Calculated properties

At the PBEsol level, SrMn2Sn2 [I4/mmm] shows a density of electronic states g(E) within roughly 0.2 eV on either side of the Fermi level of 0.485 states/eV per atom and a max. atomic spin moment ms of 3.472 μB. At the r2SCAN+U level, Fe4O5F3 [P-1] shows a hole mass mh at 2 degrees from [10−1] of 1.1 m0, a hole mass mh at 22 degrees from [110] of 3.5 m0 and a hole mass mh at 19 degrees from [1−10] of 9.8 m0.